First-principles data

DFT (PBEsol) gives CuGePS (R3m) a cell volume (hexagonal axes, 12 atoms) of 221.3 Å³ and a volume per atom of 18.44 Å³.